When Pt₃In (space group I4/mmm) is calculated with r²SCAN, the 400–700 nm absorption cross section per volume of a sphere in water in the small-particle limit is 14 μm²/μm³ and the 700–1350 nm absorption cross section per volume of a sphere in water in the small-particle limit is 3.1 μm²/μm³.
We ran r²SCAN on Y₃GeS₂ (space group P-3m1) and found that its 400–700 nm absorption cross section per volume of a sphere in water in the small-particle limit is 20 μm²/μm³ and its 700–1350 nm absorption cross section per volume of a sphere in water in the small-particle limit is 13 μm²/μm³.
We ran r²SCAN on hcp copper (space group P6₃/mmc) and found that its 400–700 nm absorption cross section per volume of a sphere in water in the small-particle limit is 22 μm²/μm³ and its 700–1350 nm absorption cross section per volume of a sphere in water in the small-particle limit is 3.6 μm²/μm³.
When YCu6Si2 (space group P4/mmm) is calculated with r²SCAN, the 400–700 nm absorption cross section per volume of a sphere in water in the small-particle limit is 21 μm²/μm³ and the 700–1350 nm absorption cross section per volume of a sphere in water in the small-particle limit is 5.3 μm²/μm³.